First-principles data

When TcIr [#187] is calculated with DFT-r2SCAN, the volume of the unit cell is 28.18 Å³, the number of formula units Z is 1 and the volume per atom is 14.09 Å³. We ran MACE-MPA-0 (machine-learned potential) on Ag2PbGeTe4 [#40] and found that its volume of the unit cell is 1023 Å³ and its number of formula units Z is 4. When Ga5P2As2Sb [#8] is calculated with MACE-MPA-0 (machine-learned potential), the volume of the unit cell (20 atoms) is 470.3 Å³ and the volume per atom is 23.52 Å³. We ran r²SCAN+rVV10 on RbHgScSe3 [C2/m] and found that its volume of the unit cell (Z = 4) is 737.5 Å³ and its volume per atom is 30.73 Å³.